Computed values

Compound, Space group, System, Theory, Remark, Result
monoclinic Rb₄IrO₄, C2/m, lattice fixed to that of Cs₄IrO₄, HSE06 hybrid DFT, -, net moment 0.33 μB/atom
triclinic Pd₃(AsO₄)₂, P1̄, for T = 300 K, r2SCAN meta-GGA, -, lattice thermal conductivity 10 W/(m K); isotopically pure lattice thermal conductivity 10 W/(m K); lattice thermal conductivity in 100 nm grains 5.8 W/(m K); lattice thermal diffusivity 4.7 mm²/s; isochoric heat capacity 2.15 MJ/(m³ K); heat capacity weighted anharmonic linewidth percent of frequency 1.6
tetragonal Ti₂Ni₉Zn, P4/mmm, -, r2SCAN meta-GGA, -, colour CIELAB (L*) 85; colour CIELAB (a*) 2; colour CIELAB (b*) 1; colour CIELAB (C*) 2
tetragonal NbRu₃Al₂, P4/mmm, -, r2SCAN meta-GGA, -, states at the Fermi level 0.34 per eV per atom
monoclinic K₄CePu₃O₁₂, C2/m, -, r2SCAN+U, -, computed band gap 1.27 eV
MnMoCo2Ni4, P4/mmm, 1 + 1 superlattice, PET-OMat-S (machine-learned potential), -, shear modulus (Hill average) 102.0 GPa; Young's modulus (Hill average) 259.4 GPa; elastic constant C11 281.3 GPa; elastic constant C12 160.6 GPa; elastic constant C13 135.6 GPa; elastic constant C33 279.8 GPa
rhombohedral Ba₃W₂O₉, R3̄c, vanadium-on-W substitution, r2SCAN with HSE06 band edges, further charges may be stable, transition level below conduction band (+1/0) 4.12 eV; transition level above valence band (0/-1) 1.24 eV; transition level below conduction band (0/-1) 3.77 eV; transition level above valence band (-1/-2) 4.43 eV
tetragonal Na₂PdH₄, I4/mmm, conduction-band electrons, HSE06 + SOC, -, Seebeck coefficient at 900 K (doping 1e+18 per cm³) -635 μV/K; Seebeck coefficient at 900 K (doping 1e+19 per cm³) -437 μV/K; Seebeck coefficient at 900 K (doping 1e+20 per cm³) -245 μV/K; Seebeck coefficient at 900 K (doping 1e+21 per cm³) -87 μV/K
P6₃/mmc MoS₂ (0001) on a P4₂/mnm SnO₂ (101) substrate, -, -, r2SCAN+rVV10 with HSE06 band edges, -, valence offset (film less substrate) 2.31 eV; conduction offset (film less substrate) 0.905 eV
a-Si₀.₅₃La₀.₃Hf₀.₁₇O₁.₈₅, -, -, r2SCAN+rVV10, a learned potential made the glass, Cahill-Pohl minimum thermal conductivity at 300 K 0.84 W/(m K); Cahill-Pohl minimum thermal conductivity at high temperature 0.92 W/(m K); longitudinal speed of sound 4.64 km/s; transverse speed of sound 2.52 km/s
orthorhombic V₃Mn₄Si, Pmmm, -, PBEsol+DMFT, -, largest lasting moment of a d shell in the paramagnet 0.593 μB; largest instantaneous moment of a d shell 2.108 μB; mass enhancement of the quasiparticles 1.647
bixbyite In2O3, Ia-3, Mg on In's site next to Si on In's site, PBE0, -, transition level above valence band (+1/0) 1.37 eV
tetragonal La₂NiBi₄, P4̄m2, -, r2SCAN+rVV10, "metallic, and in good metals electrons carry most of the heat", bulk over shear modulus 1.99; longitudinal sound speed 3.31 km/s; transverse sound speed 1.82 km/s; mean sound speed 2.03 km/s; Debye temperature 196 K; minimum lattice thermal conductivity 0.41 W/(m K)
rhombohedral sodium metathioborate, R3̄c, "P-on-S substitution (P_{S}), Wyckoff 18e, x = 0.88, y = 0, z = 0.25", r2SCAN with HSE06 band edges, -, transition level above valence band (+1/0) 0.37 eV; transition level below conduction band (+1/0) 3.13 eV; transition level above valence band (0/-1) 1.09 eV; transition level below conduction band (0/-1) 2.40 eV
tetragonal BaPdTe₂, I4̄m2, -, HSE06 hybrid DFT, doubtful: it includes the strain energy of another functional's geometry, energy of formation -1.15 eV/atom
NiAs-type scandium monotelluride, -, for T = 600 K, r2SCAN+rVV10, -, median free path (heat carriers) 19 nm; median speed (heat carriers) 2.5 km/s; median lifetime (heat carriers) 7.2 ps
B2 RhAl, Pm-3m, -, DFT (PBEsol), -, density of states within about 0.4 eV of the Fermi level 0.333 states/eV per atom
tetragonal ordered LaNi₂As₀.₅P₁.₅, P4̄m2, -, r2SCAN meta-GGA, -, interband ε2 (0.5 eV) 59; interband ε2 (0.75 eV) 44; interband ε2 (1 eV) 24; interband ε2 (1.25 eV) 19; interband ε2 (1.5 eV) 14; interband ε2 (2 eV) 14
wurtzite indium(III) phosphide, P6₃mc, -, r2SCAN meta-GGA, -, powder d 35.7 pm/V; largest d with pump and harmonic polarised alike 77.8 pm/V; Miller ratio 0.063 pm/V
Pnma LaYO₃ (100) on a F4̄3m BeTe (100) substrate, -, -, r2SCAN+rVV10 with HSE06 band edges, -, valence offset (film less substrate) -3.33 eV; conduction offset (film less substrate) 0.64 eV
CuNi3O6, Cmmm, -, HSE06 hybrid DFT, -, computed gap of one spin 1.87 eV
rhombohedral antimony triselenide, R3̄c, -, r2SCAN+rVV10, "has imaginary modes; may be too low, without LO-TO splitting", highest phonon frequency 204 cm-1
orthorhombic LiAgAl₂Sn₂Se₈, Imm2, -, HSE06 hybrid DFT, -, median energy of the optical transitions 5.351 eV
Hf6Co7Ga16, Fm-3m, -, r2SCAN meta-GGA, -, "electrons per atom (filled shells, Ga 4p) 2.3; band centre from the Fermi level (filled shells, Ga 4p) -4.12 eV"